Q: What does DFT (PBEsol) give for orthorhombic ordered Sr₀.₅Ca₀.₅PbS₂ (Imma, No. 74) (remark: doubtful)?
A: The hole mass (harmonic mean over directions) is 0.535 m_e.

Task: estimate the DFT (PBEsol) result for triclinic ordered Ba₂SiN₂BrI₀.₅Cl₀.₅ (P1, No. 1).
Answer: energy of formation -1.35 eV/atom